Computed values

Q: What does r2SCAN+U shifted to the HSE06 gap give for bismuth cobalt protactinium oxide (BiCoPaO5) (C2/c, #15)?
A: The refractive index at 589 nm (at 14° from c) is 2.20, the refractive index at 589 nm (along b) is 2.30 and the refractive index at 589 nm (at 35° from a) is 2.37.

Task: estimate the HSE06 hybrid DFT result for lithium europium niobium nitride (Li3Eu2NbN4) (C2/c, #15).
Answer: computed least direct gap 1.79 eV

Q: What does r2SCAN+rVV10 give for the HfSi (001) [Pnma]/Au (111) [Fm-3m] interface?
A: The work of separation is 2.95 J/m², the shortest distance across is 2.41 Å and the contact potential is -1.47 eV.

Q: What does HSE06 hybrid DFT give for scandium selenide (ScSe) (P63/mmc, #194)?
A: The computed band gap is 0.00 eV.

Q: What does r2SCAN meta-GGA give for the Pd-Ag compound Pd3Ag4 (C2/m, #12)?
A: The interband ε2 (3 eV) is 8.8 and the interband ε2 (5 eV) is 4.2.

Q: What does r2SCAN+rVV10 give for C7H7LiO4 (P21/c, #14)?
A: The elastic constant (C44) is 4.4 GPa, the elastic constant (C55) is 6.0 GPa, the elastic constant (C66) is 10.6 GPa, the elastic constant (C15) is -4.4 GPa, the elastic constant (C25) is 1.8 GPa and the elastic constant (C35) is -3.5 GPa.

Task: estimate the r2SCAN meta-GGA result for the Mg-Pt-Al compound MgPtAl (P63/mmc, #194).
Answer: formation energy -0.86 eV per atom

Q: What does r2SCAN+U+rVV10 give for cesium titanium iodide (Cs2TiI5) (I4mm, #107)?
A: The energy above hull is 61 meV/atom, the density is 4.11 g/cm³ and the formation energy with spin-orbit coupling is -1.327 eV/atom.